DFT results

Compound; Symmetry; System; Method; Remark; Result; lab value
monoclinic Sr-Ir-Zn compound Sr3Ir2Zn4; C2/m; -; r²SCAN; -; "energy above the convex hull 68 meV/atom; energy of cohesion 3.12 eV per atom; density of states at the Fermi level 0.43 per eV per atom; band-structure Sommerfeld coefficient γ_band 9.09 mJ/(mol K²); calculated density 7.17 g cm⁻³; DFT+SOC formation energy -0.275 eV per atom"; -
amorphous (SiO2)0.634(B2O3)0.22(SrO)0.146; -; -; r2SCAN+rVV10; a learned potential made the glass; "S_vib at T = 300 K 1.82 k_B per atom; E_ZPE 108 meV/atom"; -
CsCuZrSe3; Cmcm; -; r2SCAN, harmonic, at constant volume; -; r²SCAN-calculated harmonic lattice heat capacity Cv at 298 K 144.6 J/(mol K); -
YMgPt2Zn2; P-3m1; -; r²SCAN; -; "energy above the convex hull 7 meV/atom; energy of cohesion 4.21 eV per atom; density of states at the Fermi level 0.35 per eV per atom; band-structure Sommerfeld coefficient γ_band 4.92 mJ/(mol K²); calculated density 9.80 g cm⁻³; DFT+SOC formation energy -0.830 eV per atom"; -
monoclinic Pd-Ag compound Pd5Ag2 (001) surface; C2/c; 3.6 Å thick film; PBEsol+DMFT; -; Sommerfeld constant 24.626 mJ/(mol K²); -
Ba6IrPtAu2; R3; -; r²SCAN; -; "energy above the convex hull 61 meV/atom; energy of cohesion 3.74 eV per atom; density of states at the Fermi level 0.68 per eV per atom; band-structure Sommerfeld coefficient γ_band 16.1 mJ/(mol K²); calculated density 6.56 g cm⁻³; DFT+SOC formation energy -0.513 eV per atom"; -
cubic Ca-Ag-Zn compound Ca2AgZn6; Fm-3m; -; r²SCAN; -; "energy above the convex hull 117 meV/atom; energy of cohesion 1.92 eV per atom; density of states at the Fermi level 0.52 per eV per atom; band-structure Sommerfeld coefficient γ_band 10.89 mJ/(mol K²); calculated density 5.47 g cm⁻³"; -
rhombohedral PbPt4Rh3O8 (lead platinum rhodium oxide); R-3m; -; r2SCAN, harmonic, at constant volume; -; r²SCAN-calculated harmonic lattice heat capacity Cv at 298 K 306 J/(mol K); -
ceria (CeO2); Fm-3m; -; r²SCAN; -; "S_vib at 50 K 3.3 J/(mol K); S_vib at 100 K 15.3 J/(mol K); S_vib at 200 K 42.3 J/(mol K); S_vib at 298 K 65.1 J/(mol K); S_vib at 600 K 112.2 J/(mol K); S_vib at 1000 K 149.1 J/(mol K)"; standard entropy = 14.89 cal/(mol K) (cerianite, 298.15 K)
Mg4AuBi; P4/mmm; -; r²SCAN; -; "energy above the convex hull 19 meV/atom; energy of cohesion 2.48 eV per atom; density of states at the Fermi level 0.32 per eV per atom; band-structure Sommerfeld coefficient γ_band 4.50 mJ/(mol K²); calculated density 5.69 g cm⁻³; DFT+SOC formation energy -0.389 eV per atom"; -
monoclinic Tm2YIn3Te6 (thulium yttrium indium telluride); C2/m; -; r2SCAN+rVV10; 4f levels left out; "energy above the convex hull 22 meV/atom; density of states at the Fermi level 0.012 per eV per atom; band-structure Sommerfeld coefficient γ_band 0.4 mJ/(mol K²); calculated density 6.50 g cm⁻³; DFT+SOC formation energy -1.105 eV per atom"; -
triclinic Co-Rh-Ni compound Co2Rh4Ni5; P-1; -; PBEsol+DMFT; -; Sommerfeld constant 113.6 mJ/(mol K²); -
tetragonal Li-Sc-Pd compound LiScPd2; P4/mmm; -; GGA-PBEsol; -; "mean linear thermal expansivity at 300 K 13.83 10⁻⁶/K; overall Grueneisen parameter (T = 300 K) 1.798; constant-pressure heat capacity at 300 K 93.32 J/(mol K); standard entropy at 298.15 K 124.80 J/(mol K)"; -
BaMg2Au2; I4/mmm; -; r²SCAN; -; "energy above the convex hull 0.0 meV/atom; energy of cohesion 3.11 eV per atom; density of states at the Fermi level 0.42 per eV per atom; band-structure Sommerfeld coefficient γ_band 4.95 mJ/(mol K²); calculated density 7.63 g cm⁻³; DFT+SOC formation energy -0.662 eV per atom"; -
RbBaP; P-421m; element: Ba; r2SCAN+rVV10, harmonic; -; "ratio of the frequencies just above and just below the lowest phonon gap in r2SCAN (1 for a gapless spectrum) 1.42; zero-point energy (r2SCAN) 18.9 meV/atom; DFT (r2SCAN) vibrational entropy at T = 298 K 144.9 J/(mol K); Ba phonon band center from r2SCAN 79 cm-1; barium mean force constant ⟨F⟩ calculated with r2SCAN 64 N/m; RMS displacement of Ba along one axis at 0 K (r2SCAN) 0.0451 Å"; -
LaMn2Rh3; P6/mmm; -; r²SCAN; -; "energy above the convex hull 78 meV/atom; energy of cohesion 4.93 eV per atom; density of states at the Fermi level 0.61 per eV per atom; band-structure Sommerfeld coefficient γ_band 8.64 mJ/(mol K²); calculated density 8.78 g cm⁻³"; -
Ba2LaZn; P4mm; -; r²SCAN; -; "energy above the convex hull 60 meV/atom; energy of cohesion 2.47 eV per atom; density of states at the Fermi level 0.70 per eV per atom; band-structure Sommerfeld coefficient γ_band 6.60 mJ/(mol K²); calculated density 4.59 g cm⁻³"; -
tetragonal CaPd3B (calcium palladium boride); P4mm; -; PBEsol+DMFT; -; Sommerfeld constant 4.255 mJ/(mol K²); -
VW3CN3; P3m1; -; PBEsol+DMFT; -; Sommerfeld constant 8.528 mJ/(mol K²); -
Y2GaAl; P21/m; -; r²SCAN; -; "energy above the convex hull 4 meV/atom; energy of cohesion 4.29 eV per atom; density of states at the Fermi level 0.58 per eV per atom; band-structure Sommerfeld coefficient γ_band 5.48 mJ/(mol K²); calculated density 4.62 g cm⁻³"; -
Ca5Cd3; P4/mmm; -; r²SCAN; -; "energy above the convex hull 3 meV/atom; energy of cohesion 1.99 eV per atom; density of states at the Fermi level 0.76 per eV per atom; band-structure Sommerfeld coefficient γ_band 14.40 mJ/(mol K²); calculated density 3.53 g cm⁻³"; -
tetragonal Y-Pd-Ga compound YPd6Ga; P4/mmm; -; r²SCAN; -; "energy above the convex hull 26 meV/atom; energy of cohesion 4.61 eV per atom; density of states at the Fermi level 0.57 per eV per atom; band-structure Sommerfeld coefficient γ_band 10.80 mJ/(mol K²); calculated density 10.38 g cm⁻³"; -
orthorhombic Rh-Co-Al compound Rh2CoAl3; Cmmm; -; PBEsol+DMFT; -; Sommerfeld constant 5.940 mJ/(mol K²); -
1T-NbS2; -; pressure: 2 GPa; PBEsol+DMFT; -; Sommerfeld constant 4.719 mJ/(mol K²); NbS2 (phase not stated) at ambient pressure: Sommerfeld coefficient = 10.71 mJ/(mol K²)
Ca8AsP5; I-4; -; r²SCAN; -; "energy above the convex hull 71 meV/atom; energy of cohesion 3.88 eV per atom; density of states at the Fermi level 0.77 per eV per atom; band-structure Sommerfeld coefficient γ_band 25.5 mJ/(mol K²); calculated density 2.73 g cm⁻³"; -
Hf3Cu4Si2; P-62m; -; r²SCAN; -; "constant-volume heat capacity at 50 K 55.8 J/(mol K); constant-volume heat capacity at 100 K 129.6 J/(mol K); constant-volume heat capacity at 200 K 188.1 J/(mol K); constant-volume heat capacity at 298 K 206.1 J/(mol K); constant-volume heat capacity at 600 K 219.6 J/(mol K); constant-volume heat capacity at 1000 K 222.3 J/(mol K)"; -
AlB2-type VB2; P6/mmm; cell parameters taken from MnB2; PBEsol+DMFT; -; Sommerfeld constant 2.934 mJ/(mol K²); unstrained VB2 (P6/mmm): Sommerfeld coefficient = 4.74 mJ/(mol K²)
orthorhombic La-Zn-In compound LaZnIn2; Cmcm; -; r²SCAN; -; "energy above the convex hull 101 meV/atom; energy of cohesion 3.02 eV per atom; density of states at the Fermi level 0.47 per eV per atom; band-structure Sommerfeld coefficient γ_band 4.40 mJ/(mol K²); calculated density 7.25 g cm⁻³"; -
monoclinic Ag3IrCl6F2; C2/m; -; r²SCAN; -; "energy above the convex hull 57 meV/atom; energy of cohesion 2.91 eV per atom; density of states at the Fermi level 0.52 per eV per atom; band-structure Sommerfeld coefficient γ_band 14.8 mJ/(mol K²); calculated density 5.03 g cm⁻³; DFT+SOC formation energy -0.809 eV per atom"; -
cubic Ni2Si (nickel silicide); Fm-3m; cell parameters taken from Pd2Si; PBEsol+DMFT; -; Sommerfeld constant 9.435 mJ/(mol K²); -
orthorhombic Sr2ScGeS5; Cmc21; -; r²SCAN; -; "energy above the convex hull 74 meV/atom; energy of cohesion 4.70 eV per atom; density of states at the Fermi level 0.06 per eV per atom; band-structure Sommerfeld coefficient γ_band 1.26 mJ/(mol K²); calculated density 3.57 g cm⁻³"; -
amorphous (HfO2)0.679(Al2O3)0.212(SiO2)0.109; -; -; r2SCAN+rVV10; a learned potential made the glass; "S_vib at T = 300 K 2.10 k_B per atom; E_ZPE 78.3 meV/atom"; -